Computed values

At the HSE06 level, Sr2Ge3O8 (space group R-3m) shows a cell volume V (hexagonal axes) of 493.0 Å³, a number of formula units Z of 3 and a volume per atom of 12.64 Å³.
At the r²SCAN+D3(BJ)-ATM level, Rh2Sb (space group Pnma) shows a unit cell volume of 190.9 Å³ and a number of formula units Z of 4.
According to r²SCAN+U, Fe10O9F11 (space group P1) has a unit-cell volume of 334.2 Å³ and a number of atoms in the cell of 30.
At the PET-OMat-S (machine-learned potential) level, PdV2 (space group Fd-3m) shows a unit cell volume of 334.4 Å³ and a number of formula units Z of 8.
According to PBEsol, CoMn4Li7O12 (space group C2) (remark: not the ground state) has a unit cell volume (48 atoms) of 401.0 Å³ and a volume per atom of 8.354 Å³.
According to r2SCAN, NiSrGe2 (space group R-3m) has a volume of the unit cell (hexagonal axes, 12 atoms) of 242.5 Å³.
According to HSE06+D3, RhSb3 (space group Im-3) has a unit cell volume (Z = 8) of 758.7 Å³.
At the PBEsol level, Sn2Cu (space group Fm-3m) shows a volume of the unit cell of 260.4 Å³ and a number of atoms in the cell of 12.